CuGa2O10Se3 [Pmna] was studied in HSE, where its calculated E_gap equals 3.40 eV.